DFT results

Na2Li2SnO4 in C2/m by MACE-MPA-0 (machine-learned potential) => cell volume 224.8 Å³, number of formula units Z 2
InMoO₄ in I4₁md by MACE-MPA-0 (machine-learned potential) => cell volume (Z = 4) 303.5 Å³, volume per atom 12.64 Å³
In₂AuZr in P4/mmm by DFT (PBEsol) => cell volume 80.20 Å³, number of atoms in the cell 4, volume per atom 20.05 Å³
Al₅Mo in R3̄c by DFT (r2SCAN) => cell volume (hexagonal axes) 545.8 Å³, number of formula units Z 6
Hf₄SiN₂ in Cmcm by DFT (r2SCAN) => cell volume 410.8 Å³, number of formula units Z 4
Si₂CGe in P6₃mc by GFN1-xTB (tight binding) => cell volume 132.9 Å³, number of atoms in the cell 8, volume per atom 16.61 Å³
Ca5Sn2Sb6 in Pbam by r2SCAN+rVV10 => cell volume (26 atoms) 791.7 Å³, volume per atom 30.45 Å³
LuSrNaCl₆ in R3 by DFT (PBE) => cell volume (hexagonal axes, 27 atoms) 838.9 Å³